Simulation summary

| crystal | symmetry | theory | calculated electronic band gap [eV] |
|---|---|---|---|
| Ni4GeSb | Cmcm | r2SCAN | 0.00 |